AlInAg2Te4 [No. 82] was studied in r2SCAN meta-GGA, where its electron-phonon contribution to the band gap temperature coefficient at 300 K (fixed lattice) equals -0.18 meV/K, its electron-phonon zero-point renormalization of the band gap (fixed lattice) equals -29 meV and its electron-phonon renormalization of the band gap at 300 K (fixed lattice) equals -67 meV.
La3CuSiSe7 [P63] was studied in r2SCAN meta-GGA, where its electron-phonon contribution to the band gap temperature coefficient at 300 K (fixed lattice) equals -0.42 meV/K, its electron-phonon zero-point renormalization of the band gap (fixed lattice) equals -92 meV and its electron-phonon renormalization of the band gap at 300 K (fixed lattice) equals -181 meV.
Within r2SCAN meta-GGA, Zn7MgO8 [No. 8] is found to have an electron-phonon contribution to the band gap temperature coefficient at 300 K (fixed lattice) of -0.34 meV/K, an electron-phonon zero-point renormalization of the band gap (fixed lattice) of -248 meV and an electron-phonon renormalization of the band gap at 300 K (fixed lattice) of -301 meV.